At the r2SCAN meta-GGA level, ZnGaAl5 (space group P4/mmm) shows an absorption of a small sphere in water (400 to 700 nm) of 4.4 μm²/μm³ and an absorption of a small sphere in water (700 to 1350 nm) of 1.4 μm²/μm³. According to r2SCAN meta-GGA, CdZn7Se8 (space group #216) has an elastic constant (C11) of 85.3 GPa, an elastic constant (C12) of 51.7 GPa and an elastic constant (C44) of 37.2 GPa. According to r2SCAN meta-GGA, BaPd2InGe (space group #129) has an interband ε2 (0.5 eV) of 64, an interband ε2 (0.75 eV) of 47, an interband ε2 (1 eV) of 37, an interband ε2 (1.25 eV) of 21, an interband ε2 (1.5 eV) of 16 and an interband ε2 (2 eV) of 12. According to r2SCAN meta-GGA, La3PtAu2 (space group #71) has an interband ε2 (3 eV) of 3.8 and an interband ε2 (5 eV) of 4.6. At the r²SCAN + spin-orbit coupling level, SbN2F5 (space group #71) shows a valence spin splitting of 0.00 meV, a valence spin splitting coefficient α of 0.00 eV Å, a conduction spin splitting of 0.00 meV and a conduction spin splitting coefficient α of 0.00 eV Å. According to HSE06 hybrid DFT, Cu2Ga2Te3Se (11-1) (space group #5) (top layer CuGaTeSe, then CuTe, from the bulk band edges) has a surface electron affinity of 3.9 eV. According to r2SCAN meta-GGA, WNiPt2 (space group #47) has an electrons per atom (filled shells, W 5d) of 4.9, a band centre from the Fermi level (filled shells, W 5d) of -3.60 eV, an electrons per atom (filled shells, Ni 3d) of 8.9, a band centre from the Fermi level (filled shells, Ni 3d) of -1.57 eV, an electrons per atom (filled shells, Pt 5d) of 8.8 and a band centre from the Fermi level (filled shells, Pt 5d) of -4.49 eV. At the r2SCAN meta-GGA level, ZrCo2Ga3 (space group P6/mmm) shows a resistivity times mean free path along worst axis of 44.5 ×10⁻¹⁶ Ω m². According to r²SCAN+D3(BJ), a substitutional cadmium impurity at the silver site in NaAgC2N2 (space group #166) (substituted fraction x = 1/4) (remark: doubtful) has a net spin moment of the cell of 0.474 μB and a largest spin moment on one atom of 0.012 μB. According to r²SCAN+U, Na2CuMnO4 (space group #10) has a nearest neighbours (Cu–O) of 1.86 Å, a nearest neighbours (Mn–O) of 1.91 Å and a nearest neighbours (Na–O) of 2.32 Å. According to r2SCAN meta-GGA, TiV2Al2 (space group #127) has a net moment of 0.0 μB/atom. According to r²SCAN+D3(BJ), InGa7Te2Se6 (space group #156) ((0001) in-plane biaxial strain of +0.8%) has an energy relative to the unstrained cell of 1.024 meV/atom and a mean in-plane stress, positive in tension of 0.845 GPa. At the GGA-PBEsol level, NiPdSi (space group #129) shows a volume of 12 Å³/atom. According to PET-MAD-S 1.6 (machine-learned potential), BaAuGe (space group P63/mmc) has a volume of 28 Å³/atom. According to r2SCAN meta-GGA, Rh3PtAl4 (space group P4/mmm) has a volume of 14 Å³/atom. At the r²SCAN+U level, orthorhombic lanthanum orthoferrite (space group #62) (for T = 600 K) shows a lattice thermal conductivity within one 100 nm grain (a) of 2.0 W/(m K), a lattice thermal conductivity within one 100 nm grain (b) of 2.2 W/(m K) and a lattice thermal conductivity within one 100 nm grain (c) of 2.3 W/(m K). According to r2SCAN meta-GGA, ScAlWO6 (space group #163) (for T = 300 K) has a frequency below which heat is carried (50%) of 69 cm-1 and a frequency below which heat is carried (90%) of 206 cm-1. At the PET-OMat-S (machine-learned potential) level, a neutral vacancy on the gallium sublattice in Ti2GaGe3 (space group #38) (54-atom host supercell, chemical potentials taken from the elemental phases) shows a defect formation energy of 0.9 eV. At the r²SCAN shifted to the HSE06 gap level, Sr3GaN3 (space group #176) shows a calculated onset above band gap of 0.32 eV, an onset of direct absorption at 10 per μm of 2.69 eV, a direct absorption at 589 nm of 5.6 per μm and an efficiency of an ideal solar cell 0.5 μm thick by direct absorption of 21.7 %. At the r²SCAN with HSE06 band edges level, a substitutional oxygen impurity at the arsenic site in Ca3Ge2As4 (space group #14) (at (0.0, 0.56, 0.75), Wyckoff 4e, for the growth condition that minimizes the defect's E_f) shows a formation energy with Fermi level at valence band top (charge +1) of 1.27 eV and a formation energy with Fermi level at valence band top (charge -1) of 2.36 eV. According to r2SCAN meta-GGA, CsBiSSe (space group #160) has a mean electron mass of 0.23 m_e. At the r²SCAN+rVV10 level, BaSrNiGa (space group R3m) shows an electrons per atom (filled shells, Ga 4p) of 2.9 and a band centre from the Fermi level (filled shells, Ga 4p) of -1.93 eV. At the r²SCAN+rVV10 level, CsLiThBr6 (space group P-31c) shows an electron density of states mass of 33 m_e, an effective density of conduction states at 300 K of 4.8e+21 per cm³, a distance to the next conduction band of 0.00 eV, a hole mass of 12 m_e, a hole density of states mass of 11 m_e and an effective density of valence states at 300 K of 9e+20 per cm³. According to r²SCAN+rVV10, C4N4S3 (space group #60) has a bulk modulus of 14 GPa.